Computed values

Calculations on scheelite-type CsTcO4 (space group I41/a) with DFT-r2SCAN yield a magnetic moment of 0.00 μB per formula unit. With DFT-r2SCAN, we obtain for MnGa4 (space group #58) (remark: not the ground state; doubtful: it relaxed to a cell whose proportions differ from the given one's by over 8%) a magnetic moment of 3.75 μB per formula unit. Calculations on Ti2TaNb (space group #216) with DFT-PBE yield a magnetic moment of 1.31 μB per formula unit. Calculations on BaScP2 (space group #67) with DFT-r2SCAN yield a magnetic moment of 0.00 μB per formula unit. Calculations on HfVGe (space group #129) with DFT-PBEsol yield a magnetic moment of 0.00 μB per formula unit. Calculations on trichromium silicide (Cr3Si) (space group #223) with DFT-PBEsol yield a magnetic moment of 0.00 μB per formula unit. Calculations on MgHg2ZnSe4 (space group #82) with r²SCAN+rVV10 yield a magnetic moment of 0.00 μB per formula unit. Calculations on Pd2SeI2 (space group #141) with DFT-r2SCAN yield a magnetic moment of 0.00 μB per formula unit. Calculations on KRaTeF (space group #129) with DFT-HSE06 yield a magnetic moment of 0.00 μB per formula unit. With r²SCAN+rVV10, we obtain for H2Mn2O3 (space group P-3m1) (remark: not the ground state) a magnetic moment of 10.00 μB per formula unit. Calculations on NaAg2MnCl6 (space group P1) with r²SCAN+U yield a magnetic moment of 4.0 μB per formula unit. With r²SCAN+rVV10, we obtain for TaVS2 (space group #194) a magnetic moment of 0.00 μB per formula unit.